DFT results

* KNbO3 (P4mm): SevenNet-l3i5 (machine-learned potential) unit cell volume 68.30 Å³, number of formula units Z 1, volume per atom 13.66 Å³
* LiEuSb (Pnma): r2SCAN meta-GGA unit cell volume 313.1 Å³, number of formula units Z 4
* AgSnCl3 (P1): MACE-MPA-0 (machine-learned potential) unit cell volume 170.3 Å³, number of formula units Z 1
* WMoSi4 (C2/m): r2SCAN meta-GGA unit cell volume 160.7 Å³, number of atoms in the cell 12
* InGaSeTe (Pm): PBE+D3(BJ) unit cell volume 235.6 Å³, number of formula units Z 2
* Sn2SbTaO6 (Pmm2): rev-vdW-DF2 unit cell volume (10 atoms) 159.3 Å³, volume per atom 15.93 Å³
* Pr3Ga3Ge2O10S3 (P-62c): vdW-DF2 unit cell volume (42 atoms) 708.5 Å³
* In3AlN4 (R3m): r2SCAN meta-GGA unit cell volume (hexagonal axes) 342.5 Å³, number of atoms in the cell 24